Computed values

* Ag₃InGa₂S₆ (space group C2/m, No. 12): DFT-HSE06 (remark: doubtful: it includes the strain energy of another functional's geometry) excess enthalpy over a mechanical mixture of R-3m AgGaS₂ and R-3m AgInS₂ 8.107 meV/atom